With MS1, we obtain for a neutral Zr-on-Hf antisite in HfZr3CN3 (space group P4mm) (32-atom cell) a density of states within about 0.4 eV of the Fermi level of 0.283 states/eV per atom.

With DFT (PBEsol), we obtain for a Mn dopant on a Co site (4-fold site) in MgCo6AsP3 (space group P-6m2, hexagonal) (substituted fraction x = 1/18) a density of states within about 0.4 eV of the Fermi level of 0.642 states/eV per atom.

With DFT (PBEsol), we obtain for a neutral missing Sc atom (site 2 of 2) in MgSc3Pd12 (space group P4/mmm, tetragonal) (32 atoms/cell) a density of states within about 0.4 eV of the Fermi level of 0.827 states/eV per atom.

Calculations on ZrAgSn2 (space group P4/mmm, tetragonal) with DFT (PBEsol) yield a density of states within about 0.4 eV of the Fermi level of 0.514 states/eV per atom.

Calculations on Ag4Cu (space group I4/mmm, tetragonal) with r2SCAN meta-GGA yield a density of states within about 0.4 eV of the Fermi level of 0.252 states/eV per atom.

With rVV10, we obtain for a neutral missing Se atom (next to 2 Hf and 1 Sn) in Hf2TaSn2Se10 (space group C2/m, monoclinic) (45 atoms/cell) (remark: doubtful: the cells may differ in a second way, such as a distortion that only some of them made, so their differences needn't come from the stated change) a density of states within about 0.4 eV of the Fermi level of 0.231 states/eV per atom.

Calculations on Ti8Fe3Ni (space group P422) (on the lattice of Zr8Fe3Ni) with r2SCAN meta-GGA yield a density of states within about 0.4 eV of the Fermi level of 1.298 states/eV per atom.

With r²SCAN+SOC, we obtain for La5Ir2Sn (space group Fmmm) a density of states within about 0.4 eV of the Fermi level of 0.880 states/eV per atom.

Calculations on a Sc dopant on a Nb site in NbRh (space group P4/mmm, tetragonal) (substituted fraction x = 1/16) with HISS yield a density of states within about 0.4 eV of the Fermi level of 0.693 states/eV per atom.

With r2SCAN meta-GGA, we obtain for sodium ozonide (space group Imm2, orthorhombic) a density of states within about 0.4 eV of the Fermi level of 0.378 states/eV per atom and a highest zone-centre vibration of the computed cell of 1095 cm⁻¹.

With HSE06 hybrid DFT, we obtain for Nb substituting for Ti (site 1 of 3) in Ti10Ga6N (space group P-31m) (1 in 20) a density of states within about 0.4 eV of the Fermi level of 0.601 states/eV per atom.

Calculations on a Zr dopant on a Sc site in Sc3PtGa2Al3 (space group P-62m, hexagonal) (substituted fraction x = 1/9) with HSE06 hybrid DFT yield a density of states within about 0.4 eV of the Fermi level of 0.222 states/eV per atom.

Calculations on a neutral N interstitial in Sr2Cu4GeAs3 (space group P-4m2) (30-atom cell) with optB88-vdW yield a density of states within about 0.4 eV of the Fermi level of 0.314 states/eV per atom.

Calculations on Y2HfTiZn12 (space group P-6m2, hexagonal) with OFR2 yield a density of states within about 0.4 eV of the Fermi level of 0.469 states/eV per atom.

Calculations on Ba5Mg6 (space group P-6m2) with r2SCAN meta-GGA yield a density of states within about 0.4 eV of the Fermi level of 0.992 states/eV per atom, a shear modulus (Hill average) of 8.84 GPa, a Young's modulus (Hill average) of 22.61 GPa, an elastic constant C11 of 30.74 GPa, an elastic constant C12 of 9.99 GPa and an elastic constant C13 of 8.91 GPa.

Calculations on Pt2Si3 (space group P63/mmc, hexagonal) with r²SCAN+SOC yield a density of states within about 0.4 eV of the Fermi level of 0.255 states/eV per atom.

Calculations on a neutral Sc vacancy in Sc2Co3Si (space group P63/mmc) (36-atom cell) with r²SCAN+rVV10 yield a density of states within about 0.4 eV of the Fermi level of 1.016 states/eV per atom.

With MS-PBEl, we obtain for NbNi (space group P4/nmm, tetragonal) a density of states within about 0.4 eV of the Fermi level of 0.687 states/eV per atom.

Calculations on MoAsP (space group Pca21, orthorhombic) (2:2 superlattice) with DFT-LDA yield a density of states within about 0.4 eV of the Fermi level of 0.257 states/eV per atom.

With HSE12s, we obtain for a Li dopant on a Ga site (5-fold site) in BaPtGa3 (space group C2/c, monoclinic) (substituted fraction x = 1/18) a density of states within about 0.4 eV of the Fermi level of 0.388 states/eV per atom.

Calculations on a Sn dopant on a Sb site in In2Al2P3Sb (space group R3m, rhombohedral) (substituted fraction x = 1/4) with r2SCAN meta-GGA yield a density of states within about 0.4 eV of the Fermi level of 0.079 states/eV per atom.

With LAK, we obtain for Ga3In2SbN3As3 (space group P31m, trigonal) a density of states within about 0.4 eV of the Fermi level of 0.248 states/eV per atom.

Calculations on a neutral missing Si atom (site 3 of 3) in Sr2Pt3GaSi4 (space group P-4m2, tetragonal) (30 atoms/cell) with r2SCAN meta-GGA yield a density of states within about 0.4 eV of the Fermi level of 0.397 states/eV per atom.

With SG4, we obtain for Y8P4TeSe3 (space group Imm2) a density of states within about 0.4 eV of the Fermi level of 0.355 states/eV per atom.